Calculated properties

* Y3Ru2In in P4/mmm: r²SCAN formation energy -0.45 eV per atom
* NaLaCu2I6 in R-3: PET-OMat-S (machine-learned potential) formation energy -1.00 eV per atom
* Sr2CaSnSe4 in P2/m: r²SCAN+rVV10 formation energy -1.85 eV per atom
* NaLiF2 in R-3m: r²SCAN formation energy -3.02 eV per atom
* Al3S4 in C2/m: r²SCAN+D4 formation energy -1.08 eV per atom
* Zr2MoCu in P4/mmm: MACE-MPA-0 (machine-learned potential) formation energy -0.11 eV per atom
* Sr2Cu2HfS5 in C2/m: r²SCAN formation energy -1.63 eV per atom
* Fe2Ga2S5 in P-3m1: r²SCAN+rVV10 formation energy -0.65 eV per atom
* Li3N in P6/mmm: r²SCAN formation energy -0.45 eV per atom [expt.: formation enthalpy -164 kJ/mol]
* BaSm2CuO5 in Pnma: B3LYP formation energy -2.89 eV per atom
* Ti8As2S9 in C2/m: r²SCAN formation energy -1.46 eV per atom
* HfVO3 in Pnma: r²SCAN+U formation energy -3.08 eV per atom
* Na2CuRhCl6 in R3: r²SCAN formation energy -1.29 eV per atom
* NH4NaLi2Lu3Be2F17 in R3: r²SCAN formation energy -3.22 eV per atom
* YbMnO3 in P63cm: r²SCAN+U formation energy -2.85 eV per atom
* AgCuPdO2 in P2: r²SCAN formation energy -0.42 eV per atom